When LaCuTeS [P2₁/c, No. 14] is calculated with r2SCAN meta-GGA, the mean energy of the longitudinal polar phonons is 22 meV.

We ran r2SCAN meta-GGA on weberite Cd₂Sb₂O₇ and found that its mean energy of the longitudinal polar phonons is 49 meV.

When alpha-LiSiON is calculated with r2SCAN meta-GGA, the mean energy of the longitudinal polar phonons is 98 meV.

When CaScS2F [P4/nmm] is calculated with r2SCAN meta-GGA, the mean energy of the longitudinal polar phonons is 43 meV.

We ran r2SCAN meta-GGA on Ag₂InBSe₄ [I4̄, No. 82] and found that its mean energy of the longitudinal polar phonons is 22 meV.

When ordered Mg₀.₅Zn₀.₅S [Pmn2₁, No. 31] is calculated with r2SCAN meta-GGA, the mean energy of the longitudinal polar phonons is 47 meV.

We ran r2SCAN meta-GGA on rock-salt GaN [Fm-3m] and found that its mean energy of the longitudinal polar phonons is 83 meV.

We ran r2SCAN meta-GGA on Ba₂Pt₃O₈ [C2/m, No. 12] and found that its mean energy of the longitudinal polar phonons is 41 meV.

When Na₃Sr₃GaP₄ [P6₃mc, No. 186] is calculated with r2SCAN+rVV10 and r2SCAN, the mean energy of the longitudinal polar phonons is 32 meV.

When ordered MoTe₁.₅Se₀.₅ [P3m1, No. 156] is calculated with r2SCAN+rVV10 and r2SCAN, the mean energy of the longitudinal polar phonons is 30 meV.

We ran r2SCAN meta-GGA on BiZrSbO6 [P-31c] and found that its mean energy of the longitudinal polar phonons is 57 meV.

We ran r2SCAN meta-GGA on TlCuZrS₃ [Cmcm, No. 63] and found that its mean energy of the longitudinal polar phonons is 28 meV.

When WSeS [P-3m1] is calculated with r2SCAN+rVV10 and r2SCAN, the mean energy of the longitudinal polar phonons is 29 meV.

We ran r2SCAN meta-GGA on LiNbO₃ [C2/c, No. 15] and found that its mean energy of the longitudinal polar phonons is 79 meV.